Computed values

Compound  Space group  Case  Method  Result
Ca2ScPt7P3  I-4m2  -  r²SCAN+SOC  electronic density of states near the Fermi level (within about 0.4 eV) 0.295 states/eV per atom
Cr5MgSe8  I-4m2  Cl substitutional on Se (Cl_Se) (next to 4 Cr), substitution level 1/16  PBEsol  electronic density of states near the Fermi level (within about 0.4 eV) 0.286 states/eV per atom; spin polarization near EF 96.92 %; net spin magnetisation per cell 33 μ_B; max. atomic spin moment ms 3.697 μ_B
HfTi5NbN7  Imm2  -  r²SCAN+SOC  electronic density of states near the Fermi level (within about 0.4 eV) 0.413 states/eV per atom
Mg14ZrAl  Amm2  -  r²SCAN+rVV10  electronic density of states near the Fermi level (within about 0.4 eV) 0.439 states/eV per atom
Ti2Pt3S3Se7  P3m1  at 3 GPa  r²SCAN+D3(BJ)  electronic density of states near the Fermi level (within about 0.4 eV) 0.257 states/eV per atom
SrCuO2  Cmcm  -  r²SCAN+D3(BJ)  electronic density of states near the Fermi level (within about 0.4 eV) 0.174 states/eV per atom
VMo3  Fm-3m  Cr substituting for V, 1 in 8  HSE06  electronic density of states near the Fermi level (within about 0.4 eV) 0.415 states/eV per atom
SW2  C2/m  -  LDA  electronic density of states near the Fermi level (within about 0.4 eV) 0.546 states/eV per atom
YHoGa4  F-43m  1 + 1 superlattice  r²SCAN+SOC  electronic density of states near the Fermi level (within about 0.4 eV) 0.666 states/eV per atom; max. atomic spin moment ms 3.805 μ_B; magnitude of the largest atomic orbital magnetic moment 1.145 μ_B
AuCu5Ge2Mg8  C2/m  -  BEEF-vdW  electronic density of states near the Fermi level (within about 0.4 eV) 0.294 states/eV per atom
CoFe2Nb3Ti6  Cmmm  -  PBEsol  electronic density of states near the Fermi level (within about 0.4 eV) 0.940 states/eV per atom; spin polarization near EF 3.46 %; arithmetic mean of the Voigt and Reuss shear moduli 48.02 GPa; E_Hill 131.2 GPa; maximum zone-centre phonon frequency ω_max of the modelled cell 282.8 1/cm; max. atomic spin moment ms 0.420 μ_B
Ru2Co3Si10  R-3m  at 5 GPa  LAK  electronic density of states near the Fermi level (within about 0.4 eV) 0.352 states/eV per atom
NbTa2W5  Cmmm  -  HSE06  electronic density of states near the Fermi level (within about 0.4 eV) 0.468 states/eV per atom
W2GeSi3  P4/nmm  -  HISS  electronic density of states near the Fermi level (within about 0.4 eV) 0.074 states/eV per atom
Cu4NbTi4W3  P-1  under 10 GPa  HSE06  electronic density of states near the Fermi level (within about 0.4 eV) 0.484 states/eV per atom
La4SnAsS2  P2/m  Si substituting for As, 1 in 4  r2SCAN  electronic density of states near the Fermi level (within about 0.4 eV) 0.312 states/eV per atom
Rh10VW  Imm2  -  HSE06  electronic density of states near the Fermi level (within about 0.4 eV) 0.779 states/eV per atom
Pt2Te  P6_3/mmc  I substitutional on Te (I_Te), substitution level 1/8  r2SCAN  electronic density of states near the Fermi level (within about 0.4 eV) 0.447 states/eV per atom
CoIr9Ru2  P4/mmm  (001)-plane biaxial strain: -1.2%  PBEsol  electronic density of states near the Fermi level (within about 0.4 eV) 0.966 states/eV per atom; spin polarization near EF -0.97 %; E(ε) − E(0) 8.808 meV/atom; half-trace of the in-plane stress tensor (compression negative) -8.580 GPa
Al2C3Hf2Ti3  R3m  neutral Hf vacancy (V_Hf) (6-fold site), 40-site supercell  r²SCAN+SOC  electronic density of states near the Fermi level (within about 0.4 eV) 0.370 states/eV per atom
2H-AgNiO2  P63/mmc  Mg substituting for Ag, 1 in 8  r2SCAN  electronic density of states near the Fermi level (within about 0.4 eV) 0.378 states/eV per atom; spin polarization near EF 99.02 %; net spin magnetisation per cell 9 μ_B; max. atomic spin moment ms 1.188 μ_B
RhSn2  Pnma  +5.4% [001]/[100] shear strain  vdW-DF2  electronic density of states near the Fermi level (within about 0.4 eV) 0.484 states/eV per atom
Au3Mg  Pmmn  -  HSE06  electronic density of states near the Fermi level (within about 0.4 eV) 0.233 states/eV per atom
CaCu2Zn3  P6/mmm  Ta substitutional on Ca (Ta_Ca), substitution level 1/6  r2SCAN  electronic density of states near the Fermi level (within about 0.4 eV) 0.405 states/eV per atom